DFT results

At the DFT (r2SCAN) level, Mg3ZnSi2O8 [R-3m, rhombohedral] shows a wavenumber of the lowest-lying optical phonon at the Brillouin zone centre (negative if imaginary) of 143.8 cm-1, a Tr(κL)/3 at 300 K of 14.77 W/(m K), a phonon thermal conductivity perpendicular to the c-axis at 300 K of 14.06 W/(m K) and a mean phonon thermal conductivity κph at 300 K, excluding phonon-isotope scattering of 15.18 W/(m K).
According to r2SCAN+rVV10, a-(Ta2O5)0.821(La2O3)0.066(HfO2)0.113 (remark: a learned potential made the glass) has a constant-volume specific heat (harmonic approximation, 100 K) of 0.129 kJ/(kg K), a constant-volume specific heat (harmonic approximation, 150 K) of 0.187 kJ/(kg K), a constant-volume specific heat (harmonic approximation, 200 K) of 0.232 kJ/(kg K), a constant-volume specific heat (harmonic approximation, 250 K) of 0.266 kJ/(kg K), a constant-volume specific heat (harmonic approximation, 300 K) of 0.291 kJ/(kg K) and a constant-volume specific heat (harmonic approximation, 400 K) of 0.325 kJ/(kg K).
According to DFT (r2SCAN), Fe2CoSi [P4mm, tetragonal] has an avg. Im ε_inter for λ from 800 to 2500 nm of 32.
According to r2SCAN shifted to the HSE06 gap with spin–orbit coupling, BiGaAl2Se6 [C2/c, monoclinic] has a refractive index n (λ → ∞) of 2.66, a clamped-ion dielectric permittivity ε(∞) of 7.09, a refractive index at a wavelength of 589 nm of 3.23, a long-wavelength Δn of 0.212, a birefringence at a wavelength of 589 nm of 0.752 and a photon energy hν at the 1 per micron onset of direct absorption of 1.98 eV.